{"formula": "KAg3HfTe4", "sg": "P-43m, no. 215", "xc": "PBEsol", "unit cell volume (9 atoms) [Å³]": 303.9}